First-principles data

TmZrSb (#139) / DFT (r2SCAN) / unit cell volume (Z = 4): 296.0 Å³ / volume per atom: 24.67 Å³
HfTi2S6 (P-31m) / vdW-DF-C09 / unit cell volume: 174.8 Å³ / number of atoms in the cell: 9 / volume per atom: 19.42 Å³
Cs₂CuBr₄ (cesium tetrabromocuprate) (#62) / r²SCAN+U+rVV10 / unit cell volume: 1011 Å³ / number of formula units Z: 4
CuSn₈Sb (#21) / MACE-MPA-0 (machine-learned potential) / unit cell volume (Z = 2): 540.3 Å³